[DFT (PBE)] AuCuIn (Cmcm): cell volume (Z = 4) = 211.4 Å³
[SevenNet-l3i5 (machine-learned potential)] vanadium(IV) oxide (VO2) (Fm-3m): cell volume V (12 atoms) = 108.3 Å³
[DFT (LDA)] eitelite Na2MgC2O6: conventional cell volume (hexagonal axes) = 330.6 Å³, number of atoms in the cell = 33, volume per atom = 10.02 Å³
[DFT (PBEsol)] Ca2CdPBi (Cmc21): volume of the conventional unit cell (Z = 4) = 523.1 Å³, volume per atom = 26.15 Å³
[DFT (PBEsol)] MgHg4Zn2Te7 (Imm2): unit cell volume = 908.2 Å³, number of formula units Z = 2
[rVV10] HfTiMoS6 (R3): volume of the conventional unit cell (hexagonal axes, 27 atoms) = 546.7 Å³
[MACE-MPA-0 (machine-learned potential)] ordered NbW0.5Mo0.5 (Pmm2): cell volume V = 135.3 Å³, number of atoms in the cell = 8
[DFT (PBE)] ordered CdSe0.5Te0.5 (R3m): cell volume V (hexagonal axes) = 397.3 Å³, number of atoms in the cell = 12
[DFT (r2SCAN)] FrAlS2 (C2/c): unit cell volume = 521.3 Å³, number of atoms in the cell = 16
[PET-OMAD-S (machine-learned potential)] Ir2Pd2GeSi (P3m1): unit cell volume = 86.84 Å³, number of formula units Z = 1, volume per atom = 14.47 Å³
[vdW-DF-C09] AlGa2P2Sb (Cm): unit cell volume = 279.3 Å³, number of formula units Z = 2, volume per atom = 23.27 Å³
[DFT (r2SCAN)] rock-salt tin monotelluride: volume of the unit cell = 259.2 Å³, number of atoms in the cell = 8
[HSE12s] Ta2Nb7 (C2/m): cell volume = 322.3 Å³, number of formula units Z = 2, volume per atom = 17.91 Å³
[DFT (PBEsol)] MgZr3 (Pmmn): volume of the unit cell = 174.6 Å³, number of formula units Z = 2
[SevenNet-l3i5 (machine-learned potential)] CrMoN2 (P-3m1): unit cell volume (4 atoms) = 37.90 Å³
[r2SCAN+D3(BJ)] NaTaOCl4 (C2): volume of the conventional unit cell (14 atoms) = 313.9 Å³
[BEEF-vdW] CsScTe2 (P63/mmc): cell volume (8 atoms) = 299.2 Å³
[DFT (r2SCAN)] LiSc4Ir2 (R-3m): volume of the conventional unit cell (hexagonal axes, 21 atoms) = 400.4 Å³
[SCAN] GaAlBP3 (Cm): conventional cell volume = 206.8 Å³, number of formula units Z = 2, volume per atom = 17.23 Å³
[r2SCAN+rVV10] CoZnAl2 (Cmcm): unit-cell volume (16 atoms) = 214.9 Å³, volume per atom = 13.43 Å³
[DFT (PBE)] ordered Cd0.5Zn0.5Se (P3m1): volume of the unit cell = 106.6 Å³, number of atoms in the cell = 4
[hybrid DFT (HSE06)] GdFeO3-type SmTiO3: volume of the unit cell = 238.8 Å³, number of formula units Z = 4, volume per atom = 11.94 Å³
[DFT (LDA)] alpha-quartz germanium oxide (P3221): unit cell volume (9 atoms) = 115.0 Å³, volume per atom = 12.78 Å³
[DFT (r2SCAN)] rutile tin(IV) oxide: volume of the conventional unit cell = 72.87 Å³, number of formula units Z = 2